DFT results

Compound  Space group  System  Functional  Remark  Result
TlCdMoF$_6$  P$\bar{3}$1c  -  r²SCAN+U  -  mean Tl Bader volume 32.2 Å^3; mean Cd Bader volume 15.1 Å^3; mean Mo Bader volume 13.2 Å^3; mean F Bader volume 16.7 Å^3
Ba3Rh6ZnCd2  C2/m  -  GGA-PBEsol  doubtful: it relaxed to a cell whose proportions differ from the given one's by over 8%  average DOS within approximately ±0.4 eV of the Fermi level 0.760 states/eV per atom; isotropic shear modulus μ (Hill approximation) 29.07 GPa; modulus of elasticity (Hill average) 77.21 GPa; highest zone-center phonon frequency of the computed cell 228.7 cm⁻¹; enthalpy of mixing ΔH$_{mix}$ from the R$\bar{3}$m end members BaRh$_2$Zn and BaRh$_2$Cd 5.634 meV atom⁻¹; Poisson's ratio from the Hill-averaged bulk and shear moduli 0.328
Au$_4$SnSb$_3$  Pm$\bar{3}$m  (100) face, Au$_2$Sb$_2$ termination above Au$_2$SnSb  r2SCAN meta-GGA  -  electron work function 4.54 eV
CsAl(NH$_2$)$_4$  P4/n  -  HSE06 hybrid DFT  -  computed E$_{gap}$ 4.94 eV
orthorhombic CoP  -  -  GGA-PBE  -  shear modulus of a randomly oriented polycrystal 110 GPa; polycrystalline Young's modulus E 278 GPa; polycrystalline Poisson's ratio ν 0.264; elastic stiffness coefficient c$_{11}$ 352 GPa; elastic stiffness coefficient c$_{12}$ 137 GPa; elastic stiffness coefficient c$_{13}$ 118 GPa
full-Heusler Fe$_2$VGe  -  -  r2SCAN meta-GGA  -  d ln M/d ln V 2.36; bulk modulus B 181 GPa
TaIrZn  P$\bar{6}$2m  -  r2SCAN meta-GGA  -  computed E$_{gap}$ 0.00 eV
Zr$_2$MnIr$_2$NiAl$_2$  P$\bar{4}$m2  -  r2SCAN meta-GGA  -  elastic stiffness coefficient c$_{33}$ 273.4 GPa; elastic stiffness coefficient c$_{44}$ 87.87 GPa; Poisson's ratio from the Hill-averaged bulk and shear moduli 0.324; polycrystalline longitudinal sound velocity 5.444 km/s; S-wave velocity of the polycrystalline material 2.780 km/s; elastic Debye temperature θ$_D$ 376.1 K